Calculated properties

[r²SCAN+D4] P2Se2S (space group P1): density = 3.29 g/cm³, energy above competing phases = 19 meV/atom
[r²SCAN+rVV10] Ca2CdSb2 (space group Cmc21): density = 4.94 g/cm³, energy above competing phases = -52 meV/atom, cohesive energy = 3.23 eV/atom
[r²SCAN+rVV10] AgCu3S5 (space group P-6m2): density = 4.71 g/cm³, energy above competing phases = 74 meV/atom, cohesive energy = 3.59 eV/atom, states at Fermi level = 0.45 per eV per atom
[r²SCAN+rVV10] Hf2TiRe (space group Fm-3m): density = 13.43 g/cm³, cohesive energy = 6.75 eV/atom, states at Fermi level = 0.94 per eV per atom
[r²SCAN] ReRhSi (space group Pnma): density = 13.06 g/cm³, energy above competing phases = 183 meV/atom, cohesive energy = 6.26 eV/atom, states at Fermi level = 0.38 per eV per atom
[r²SCAN+rVV10] Na2ReCl6 (space group P-31m): density = 3.26 g/cm³, cohesive energy = 3.49 eV/atom
[r²SCAN] KLi2CuO2 (space group C2/m): density = 2.71 g/cm³, energy above competing phases = 92 meV/atom, cohesive energy = 3.71 eV/atom
[r²SCAN+U] Fe3Cr3O8 (space group C2/m): density = 5.03 g/cm³, energy above competing phases = 7 meV/atom